{"formula": "B1 ZrC", "xc": "r2SCAN meta-GGA", "r2SCAN electron-phonon resistivity at 300 K in the lowest-resistivity direction [μΩ·cm]": 18.22, "resistivity anisotropy ρ_max/ρ_min (r2SCAN)": 1.00, "phonon-limited resistivity at 77 K from the Ziman formula (r2SCAN) [μΩ·cm]": 0.92, "r2SCAN phonon-limited TCR at 300 K [% per K]": 0.504, "τ_Drude (300 K, r2SCAN) [fs]": 25.9, "r2SCAN plasma frequency [eV]": 3.22}
{"formula": "Ir₂ZrSi", "sg": "Pnma, no. 62", "xc": "r2SCAN meta-GGA", "r2SCAN electron-phonon resistivity at 300 K in the lowest-resistivity direction [μΩ·cm]": 68.36, "resistivity anisotropy ρ_max/ρ_min (r2SCAN)": 1.39, "phonon-limited resistivity at 77 K from the Ziman formula (r2SCAN) [μΩ·cm]": 13.92, "r2SCAN phonon-limited TCR at 300 K [% per K]": 0.357, "τ_Drude (300 K, r2SCAN) [fs]": 8.1, "r2SCAN plasma frequency [eV]": 2.80}
{"formula": "Ni3Be2Si2", "sg": "R-3m", "xc": "r2SCAN meta-GGA", "r2SCAN electron-phonon resistivity at 300 K in the lowest-resistivity direction [μΩ·cm]": 6.93, "resistivity anisotropy ρ_max/ρ_min (r2SCAN)": 1.08, "phonon-limited resistivity at 77 K from the Ziman formula (r2SCAN) [μΩ·cm]": 0.59, "phonon-limited temperature coefficient of resistivity α (300 K) [% per K]": 0.430, "τ_Drude (300 K, r2SCAN) [fs]": 21.5, "r2SCAN plasma frequency [eV]": 5.59}